{"formula": "Cs3CuS9Te", "sg": "Cmce, #64", "xc": "r2SCAN+rVV10", "convex hull distance ΔE_hull [meV atom⁻¹]": 0.0, "cohesion energy [eV atom⁻¹]": 3.26, "theoretical density [g/cm³]": 3.57, "spin-orbit-corrected formation energy per atom [eV atom⁻¹]": -0.640}
{"formula": "cesium titanium oxide Cs2Ti2O5", "sg": "C2/m, #12", "xc": "r2SCAN", "absolute value of eQV_zz/h at the titanium nucleus [MHz]": 10.7, "highest pure quadrupole resonance frequency of titanium [MHz]": 2.24}
{"formula": "CaTaRu2", "sg": "P4/mmm", "xc": "r2SCAN", "ħω_p (intraband, unscreened) [eV]": 5.29, "minimum principal-axis bare plasma energy ħω_p,min [eV]": 4.69, "lowest plasmon energy [eV]": 12.00, "solar-weighted absorptance of an optically thick sample [%]": 44, "T_vis of a 10 nm film [%]": 25, "spectral width of the hyperbolic regime [eV]": 0.00}
{"formula": "Mg(VO)2(PO4)2·4H2O", "sg": "I4/m, #87", "xc": "r2SCAN+U", "elastic tensor component C11 [GPa]": 163, "elastic tensor component C12 [GPa]": 58.8, "elastic tensor component C13 [GPa]": 39.5, "elastic tensor component C33 [GPa]": 125, "elastic tensor component C44 [GPa]": 19.0, "elastic tensor component C66 [GPa]": 39.3}